Computed values

According to r2SCAN, the (10-11) surface of BaLaZn2Ge2 [P-3m1] (ending in half a plane of La over Zn) has an E_vac − EF of 2.84 eV.
At the r2SCAN level, the (191) surface of Nb3Rh11Cu4 [Cmmm] shows an E_vac − EF of 4.83 eV.
According to r2SCAN, the (101) surface of Zr4CN [I41md] (ending in half a plane of N over Zr and Zr2N) has an E_vac − EF of 3.78 eV.
At the GAM level, the (100) surface of BaYBi [I4/mmm] (9.8 Å film) shows an E_vac − EF of 2.89 eV.
According to r2SCAN, the (102) surface of Ta5Zn [P4/mmm] has an E_vac − EF of 4.20 eV.
At the r2SCAN+rVV10 level, the (10-10) surface of LaRu2NiGa4 [R-3m] (3.6 Å film) shows an E_vac − EF of 3.90 eV.
At the r2SCAN level, the (100) surface of Ag3Sb [Pmmn] (ending in Ag3Sb over Ag3Sb) shows an E_vac − EF of 4.35 eV.
According to r2SCAN, a (110) slab of Ba2CaO6Os [Fm-3m] (terminated by 2 O, with Ba2CaOsO2 beneath) has an E_vac − EF of 3.60 eV.